DFT results

- AlCa/amorphous HfSiO4 gate stack: r2SCAN with HSE06 band edges (remark: a learned potential made the glass; doubtful) hole injection barrier 5.31 eV
- Pm-3m YPt3(100) on Pnma PbCl2(100): r2SCAN+rVV10 with HSE06 band edges (remark: this method failed a lab check: a barrier's change between two metals on one substrate) hole injection barrier 3.47 eV
- interface between amorphous Al0.6Ga0.4O1.5 and 4H-SiC: r2SCAN with hybrid band edges (remark: a learned potential made the glass) ΔE_v (barrier for holes) 3.088 eV
- Fe4N(100) contact to Bi2GeO5(100): r2SCAN+rVV10 with HSE06 band edges (remark: this method failed a lab check: a barrier's change between two metals on one substrate) hole injection barrier 2.33 eV
- interface between amorphous Si0.5Ti0.5O1.22N0.52 and GaN: r2SCAN with hybrid band edges (remark: a learned potential made the glass) ΔE_v (barrier for holes) 0.087 eV
- CdNb/amorphous HfO2 gate stack: r2SCAN with HSE06 band edges (remark: a learned potential made the glass; doubtful) hole injection barrier 4.127 eV
- interface between amorphous SiO2 and GaN(10-10): r2SCAN with HSE06 band edges (remark: a learned potential made the glass; not checked against measurements) ΔE_v (barrier for holes) 0.81 eV, CBM of SiO2 above the VBM of GaN 5.75 eV; vs expt.: the interface of GaN with SiO2: valence band offset 2.4 eV (GaN's edge is the higher, ALD film, XPS)
- crystalline Ta3Tc/amorphous ZrO2 gate stack, with 2 interfacial O atoms per nm²: r2SCAN with HSE06 band edges (remark: a learned potential made the glass; doubtful) hole injection barrier 3.902 eV
- largely disordered Cd3Pt on amorphous HfO2 with 4.5 O/nm² between them: r2SCAN with HSE06 band edges (remark: a learned potential made the glass; doubtful) hole injection barrier 3.166 eV
- amorphous Sc0.6Al0.4O1.5 on 4H-SiC: r2SCAN with hybrid band edges (remark: a learned potential made the glass) ΔE_v (barrier for holes) 2.12 eV
- crystalline AgIr/amorphous ZrO2 gate stack, with 4.5 interfacial O atoms per nm²: r2SCAN with HSE06 band edges (remark: a learned potential made the glass; doubtful) hole injection barrier 2.34 eV
- NbPd on amorphous ZrO2: r2SCAN with HSE06 band edges (remark: a learned potential made the glass; doubtful) hole injection barrier 3.841 eV